r2SCAN run on tetragonal Mo₅Si₃ finished: mean CLTE (100 K) = 3.4 ×10⁻⁶ K⁻¹, mean CLTE (200 K) = 5.8 ×10⁻⁶ K⁻¹, mean CLTE (300 K) = 6.6 ×10⁻⁶ K⁻¹, mean CLTE (400 K) = 7.0 ×10⁻⁶ K⁻¹, mean CLTE (500 K) = 7.2 ×10⁻⁶ K⁻¹, mean CLTE (700 K) = 7.4 ×10⁻⁶ K⁻¹; vs observed: linear thermal expansion coefficient 6.7 10⁻⁶/K